Simulation summary

With DFT (r2SCAN), we obtain for MgTi$_6$S$_{12}$ [C2/m] a D(E$_F$) of 0.48 per eV per atom.

With HSE06 + spin-orbit coupling, we obtain for MoN$_2$ [P-6m2] an undoped Seebeck coefficient at 600 K of 167 μV/K and an undoped Seebeck coefficient at 900 K of 115 μV/K.